Calculated properties

cordierite (Al4Mg2Si5O18), absolute temperature 300 K
functional: r2SCAN
a-axis κph within one 100 nm crystallite: 3.5 W/m-K
phonon thermal conductivity in the b direction inside one 100 nm grain: 3.6 W/m-K
single-grain lattice thermal conductivity κl (c axis, 100 nm grain): 5.2 W/m-K

CuSm3SiS7 (No. 173), absolute temperature 600 K
functional: r2SCAN
a-axis κph within one 100 nm crystallite: 0.93 W/m-K
phonon thermal conductivity in the b direction inside one 100 nm grain: 0.93 W/m-K
single-grain lattice thermal conductivity κl (c axis, 100 nm grain): 1.3 W/m-K

BeCdS2 (No. 122), absolute temperature 300 K
functional: r2SCAN
a-axis κph within one 100 nm crystallite: 3.7 W/m-K
phonon thermal conductivity in the b direction inside one 100 nm grain: 3.7 W/m-K
single-grain lattice thermal conductivity κl (c axis, 100 nm grain): 2.9 W/m-K

WYN3 (No. 161), absolute temperature 600 K
functional: r2SCAN
a-axis κph within one 100 nm crystallite: 3.5 W/m-K
phonon thermal conductivity in the b direction inside one 100 nm grain: 3.5 W/m-K
single-grain lattice thermal conductivity κl (c axis, 100 nm grain): 2.7 W/m-K

PdCuTeO6 (No. 15), absolute temperature 600 K
functional: r2SCAN
a-axis κph within one 100 nm crystallite: 4.5 W/m-K
phonon thermal conductivity in the b direction inside one 100 nm grain: 4.8 W/m-K
single-grain lattice thermal conductivity κl (c axis, 100 nm grain): 2.4 W/m-K

AlSrGeF (No. 129), absolute temperature 300 K
functional: r2SCAN
remark: metallic, and in good metals electrons carry most of the heat; the lattice part leaves out scattering by electrons, so may be too high
a-axis κph within one 100 nm crystallite: 6.1 W/m-K
phonon thermal conductivity in the b direction inside one 100 nm grain: 6.1 W/m-K
single-grain lattice thermal conductivity κl (c axis, 100 nm grain): 1.9 W/m-K

ScCoCa3O6 (No. 167), absolute temperature 300 K
functional: r²SCAN+U
a-axis κph within one 100 nm crystallite: 5.0 W/m-K
phonon thermal conductivity in the b direction inside one 100 nm grain: 5.0 W/m-K
single-grain lattice thermal conductivity κl (c axis, 100 nm grain): 11 W/m-K

double perovskite La2LiSbO6, absolute temperature 300 K
functional: r2SCAN
a-axis κph within one 100 nm crystallite: 2.2 W/m-K
phonon thermal conductivity in the b direction inside one 100 nm grain: 1.6 W/m-K
single-grain lattice thermal conductivity κl (c axis, 100 nm grain): 2.1 W/m-K

CoGaAlO4 (P41), at 300 K
functional: r²SCAN+U
a-axis κph within one 100 nm crystallite: 9.4 W/m-K
phonon thermal conductivity in the b direction inside one 100 nm grain: 9.4 W/m-K
single-grain lattice thermal conductivity κl (c axis, 100 nm grain): 9.9 W/m-K

ZrMgN2 (No. 166), absolute temperature 600 K
functional: r2SCAN
a-axis κph within one 100 nm crystallite: 6.7 W/m-K
phonon thermal conductivity in the b direction inside one 100 nm grain: 6.7 W/m-K
single-grain lattice thermal conductivity κl (c axis, 100 nm grain): 3.5 W/m-K

ZnGaAlSe4 (I-4), at 600 K
functional: r2SCAN
a-axis κph within one 100 nm crystallite: 2.5 W/m-K
phonon thermal conductivity in the b direction inside one 100 nm grain: 2.5 W/m-K
single-grain lattice thermal conductivity κl (c axis, 100 nm grain): 3.0 W/m-K

In2TeS4 (No. 87), absolute temperature 300 K
functional: r²SCAN+rVV10
a-axis κph within one 100 nm crystallite: 2.5 W/m-K
phonon thermal conductivity in the b direction inside one 100 nm grain: 2.5 W/m-K
single-grain lattice thermal conductivity κl (c axis, 100 nm grain): 2.7 W/m-K

SnO (tin monoxide) (No. 31), absolute temperature 300 K
functional: r²SCAN+rVV10
a-axis κph within one 100 nm crystallite: 14 W/m-K
phonon thermal conductivity in the b direction inside one 100 nm grain: 1.7 W/m-K
single-grain lattice thermal conductivity κl (c axis, 100 nm grain): 3.4 W/m-K

HfMnCuS4 (No. 74), absolute temperature 600 K
functional: r2SCAN
a-axis κph within one 100 nm crystallite: 1.6 W/m-K
phonon thermal conductivity in the b direction inside one 100 nm grain: 1.2 W/m-K
single-grain lattice thermal conductivity κl (c axis, 100 nm grain): 0.95 W/m-K

HgCu2GeSe2S2 (No. 5), absolute temperature 300 K
functional: r2SCAN
a-axis κph within one 100 nm crystallite: 0.81 W/m-K
phonon thermal conductivity in the b direction inside one 100 nm grain: 0.90 W/m-K
single-grain lattice thermal conductivity κl (c axis, 100 nm grain): 0.98 W/m-K

SrMgB2O5 (P21/c), at 300 K
functional: r2SCAN
a-axis κph within one 100 nm crystallite: 1.4 W/m-K
phonon thermal conductivity in the b direction inside one 100 nm grain: 2.2 W/m-K
single-grain lattice thermal conductivity κl (c axis, 100 nm grain): 2.0 W/m-K

AlSnO3 (P-31m), at 300 K
functional: r2SCAN
a-axis κph within one 100 nm crystallite: 11 W/m-K
phonon thermal conductivity in the b direction inside one 100 nm grain: 11 W/m-K
single-grain lattice thermal conductivity κl (c axis, 100 nm grain): 4.7 W/m-K

Dy2BaO4 (No. 62), absolute temperature 600 K
functional: r2SCAN
a-axis κph within one 100 nm crystallite: 1.8 W/m-K
phonon thermal conductivity in the b direction inside one 100 nm grain: 3.7 W/m-K
single-grain lattice thermal conductivity κl (c axis, 100 nm grain): 1.7 W/m-K

27R-silicon carbide, absolute temperature 600 K
functional: r2SCAN
a-axis κph within one 100 nm crystallite: 68 W/m-K
phonon thermal conductivity in the b direction inside one 100 nm grain: 68 W/m-K
single-grain lattice thermal conductivity κl (c axis, 100 nm grain): 45 W/m-K

KAuI4O12 (No. 5), absolute temperature 300 K
functional: r2SCAN
a-axis κph within one 100 nm crystallite: 0.87 W/m-K
phonon thermal conductivity in the b direction inside one 100 nm grain: 0.46 W/m-K
single-grain lattice thermal conductivity κl (c axis, 100 nm grain): 0.88 W/m-K

Na2Ba2B10O19H2 (No. 5), absolute temperature 600 K
functional: r2SCAN
a-axis κph within one 100 nm crystallite: 1.9 W/m-K
phonon thermal conductivity in the b direction inside one 100 nm grain: 1.6 W/m-K
single-grain lattice thermal conductivity κl (c axis, 100 nm grain): 1.1 W/m-K

SnCdSbAs (No. 24), absolute temperature 300 K
functional: r²SCAN+rVV10
a-axis κph within one 100 nm crystallite: 2.2 W/m-K
phonon thermal conductivity in the b direction inside one 100 nm grain: 2.4 W/m-K
single-grain lattice thermal conductivity κl (c axis, 100 nm grain): 1.9 W/m-K

AlCaSiH (No. 156), absolute temperature 300 K
functional: r2SCAN
a-axis κph within one 100 nm crystallite: 7.3 W/m-K
phonon thermal conductivity in the b direction inside one 100 nm grain: 7.3 W/m-K
single-grain lattice thermal conductivity κl (c axis, 100 nm grain): 5.0 W/m-K

U2FeS5 (No. 15), absolute temperature 600 K
functional: r2SCAN
a-axis κph within one 100 nm crystallite: 1.1 W/m-K
phonon thermal conductivity in the b direction inside one 100 nm grain: 0.88 W/m-K
single-grain lattice thermal conductivity κl (c axis, 100 nm grain): 1.2 W/m-K

BaAgAuSnSe4 (C2), at 300 K
functional: r²SCAN+rVV10
a-axis κph within one 100 nm crystallite: 0.57 W/m-K
phonon thermal conductivity in the b direction inside one 100 nm grain: 0.43 W/m-K
single-grain lattice thermal conductivity κl (c axis, 100 nm grain): 0.74 W/m-K

Sr2TmTaO6 (P21/c), at 600 K
functional: r2SCAN
a-axis κph within one 100 nm crystallite: 1.8 W/m-K
phonon thermal conductivity in the b direction inside one 100 nm grain: 1.7 W/m-K
single-grain lattice thermal conductivity κl (c axis, 100 nm grain): 1.8 W/m-K

V4ZnMgO10 (No. 38), absolute temperature 600 K
functional: r²SCAN+U
a-axis κph within one 100 nm crystallite: 1.9 W/m-K
phonon thermal conductivity in the b direction inside one 100 nm grain: 2.7 W/m-K
single-grain lattice thermal conductivity κl (c axis, 100 nm grain): 1.5 W/m-K

AgErBaSe3 (No. 63), absolute temperature 300 K
functional: r²SCAN+rVV10
a-axis κph within one 100 nm crystallite: 1.8 W/m-K
phonon thermal conductivity in the b direction inside one 100 nm grain: 0.85 W/m-K
single-grain lattice thermal conductivity κl (c axis, 100 nm grain): 1.2 W/m-K

MgHgS2 (Pna21), at 300 K
functional: r2SCAN
a-axis κph within one 100 nm crystallite: 0.72 W/m-K
phonon thermal conductivity in the b direction inside one 100 nm grain: 0.75 W/m-K
single-grain lattice thermal conductivity κl (c axis, 100 nm grain): 0.77 W/m-K

K2MgZr2Se6 (C2/m), at 300 K
functional: r²SCAN+rVV10
a-axis κph within one 100 nm crystallite: 1.6 W/m-K
phonon thermal conductivity in the b direction inside one 100 nm grain: 1.4 W/m-K
single-grain lattice thermal conductivity κl (c axis, 100 nm grain): 0.88 W/m-K

WMg2SrN4 (No. 31), absolute temperature 300 K
functional: r2SCAN
a-axis κph within one 100 nm crystallite: 6.2 W/m-K
phonon thermal conductivity in the b direction inside one 100 nm grain: 3.2 W/m-K
single-grain lattice thermal conductivity κl (c axis, 100 nm grain): 4.8 W/m-K

Na2PdSe2 (Cmc21), at 300 K
functional: r2SCAN
a-axis κph within one 100 nm crystallite: 2.9 W/m-K
phonon thermal conductivity in the b direction inside one 100 nm grain: 0.65 W/m-K
single-grain lattice thermal conductivity κl (c axis, 100 nm grain): 0.53 W/m-K